Calculated properties

DFT (LDA) gives Fe (Fm-3m) (remark: doubtful) a cell volume V (4 atoms) of 38.68 Å³ and a volume per atom of 9.670 Å³. r2SCAN+D4 gives CdSc₂S₄ thiospinel a cell volume V of 1238 Å³ and a number of formula units Z of 8. r2SCAN+rVV10 predicts that Ba₄P₂S (I4̄2d, No. 122) has a cell volume V (28 atoms) of 906.6 Å³. DFT-PBEsol gives AlGaAsN (Pmm2) a volume of the conventional unit cell (Z = 1) of 64.12 Å³.